* NaFe3S2O14H6 [C2]: r2SCAN+U mean force-constant self-term for Na 15 N/m, mean force-constant self-term for Fe 273 N/m, mean force-constant self-term for H 263 N/m, mean force-constant self-term for S 1211 N/m, mean force-constant self-term for O 374 N/m
* La5In2Ga [Pbam]: DFT-r2SCAN electron occupation of the 5d subshell per lanthanum atom 2.2, centroid of the occupied La 5d PDOS (E_F = 0) -1.36 eV, electron occupation of the 4f subshell per lanthanum atom 0.1, centroid of the occupied La 4f PDOS (E_F = 0) -0.79 eV, electron occupation of the 5s subshell per indium atom 1.2, centroid of the occupied In 5s PDOS (E_F = 0) -5.15 eV
* Rh4Sc3P4 [Immm]: DFT-r2SCAN bulk elastic modulus 180 GPa
* PdV2Se2S4 [C2/m]: r2SCAN+rVV10 C_abs/V of a small sphere in water (400–700 nm) 9.9 μm²/μm³, C_abs/V of a small sphere in water (700–1350 nm) 3.9 μm²/μm³
* glassy B-N-C (29 at.% N and 9 at.% C, balance B, density 3.236 g/cm³): r2SCAN with HSE06's shift (remark: a learned potential made the glass; this method failed a lab check: refractive index) real part of the refractive index at 633 nm 2.749
* SrO2H2 [Pnma], Na-for-Sr substitution, growth conditions giving the lowest defect formation energy: r2SCAN with HSE06 band edges (remark: further charges may be stable) energy of formation for net charge 0 with the electron chemical potential at the VBM 1.55 eV, energy of formation for net charge -1 with the electron chemical potential at the VBM 3.31 eV
* Ag2Pd2Y3 [Cmmm]: DFT-r2SCAN heat of formation -0.6 eV atom⁻¹
* InCu2Ho2 [P4/mbm]: DFT-r2SCAN reflectance at a wavelength of 450 nm 48 %, reflectance at a wavelength of 550 nm 46 %, reflectance at a wavelength of 633 nm 55 %, reflectance at a wavelength of 650 nm 56 %
* Li3FeHP2O8 [P-1]: DFT-HSE06 magnitude of the largest Fe magnetic moment within atomic spheres 3.46 μ_B
* Al2Ti4N(01-12) [P-3m1]: DFT-r2SCAN work function Φ 3.9 eV
* C13H22O [P-1]: DFT-HSE06 computed E_gap 6.2 eV
* TiGaAl2 [P4/mmm]: DFT-r2SCAN unsigned quadrupole coupling constant (QCC) of Ga 20.3 MHz, highest pure quadrupole resonance frequency of gallium 10.1 MHz, principal component of the electric field gradient at the aluminum site 1.99 ×10²¹ V/m², Al quadrupolar asymmetry parameter η_Q 0.54, unsigned quadrupole coupling constant (QCC) of Al 7.05 MHz, highest pure quadrupole resonance frequency of aluminum 2.01 MHz
* VNbGeC [P6_3mc]: DFT-r2SCAN density 7.26 g/cm³, decomposition energy (negative if stable) 34 meV per atom, atomisation energy per atom 6.19 eV atom⁻¹, N(E_F) 0.46 per eV per atom
* CuNa4I5 [Immm]: DFT-HSE06 (remark: without LO-TO splitting) highest-frequency Γ mode without LO–TO splitting 171 1/cm
* CuNb5B3 [P-1]: DFT-r2SCAN density 7.97 g/cm³, decomposition energy (negative if stable) 51 meV per atom, atomisation energy per atom 6.62 eV atom⁻¹, N(E_F) 0.40 per eV per atom
* YSAt [P2_1/m], keeping the BiSAt lattice: DFT-PBEsol ε_s 9
* perovskite GaHoO3: DFT-r2SCAN CBM effective mass 0.45 m_0
* RhK5O4 [Pmmn]: DFT-r2SCAN energy above the convex hull 23 meV per atom, atomisation energy per atom 3.33 eV atom⁻¹, density 3.36 g/cm³
* Ta2Mg2CuO8 [C2/c]: r2SCAN shifted to the HSE06 gap absorption threshold for vertical transitions at α = 1 μm⁻¹ 3.54 eV, computed blueshift of the absorption onset from the bandgap 0.03 eV, absorption threshold for vertical transitions at α = 10 μm⁻¹ 5.49 eV, direct-transition absorption coefficient α(589 nm) 0.00 per μm, ideal solar cell efficiency η (thickness L = 0.5 μm, direct absorption) 0.9 %
* IrTl2Cs2O4 [C2/m]: r2SCAN+rVV10 max. atomic-sphere spin moment m_s 1.12 μ_B
* Al4CuCo3 [P4/mmm], neutral Al monovacancy (13-fold site), 32-atom simulation cell: DFT-HSE06 average DOS within approximately ±0.4 eV of the Fermi level 0.186 states/eV per atom
* InMgAg2F7 [Imma]: DFT-HSE06 electronic dielectric constant 2.34, refraction index 1.53, birefringence Δn 0.022, electronic zero-frequency reflectivity R(0) 0.044, electronic polarizability 11.4 Å³ per formula unit
* Bi5Sr [C2/m]: DFT-PBEsol average DOS within approximately ±0.4 eV of the Fermi level 0.520 states/eV per atom, highest Gamma-point phonon wavenumber of the calculated cell 126.9 1/cm
* SrCuGa6 [P4/mmm], neutral Ga vacancy (next to 5 Ga), 32-atom cell: vdW-DF3-opt2 average DOS within approximately ±0.4 eV of the Fermi level 0.306 states/eV per atom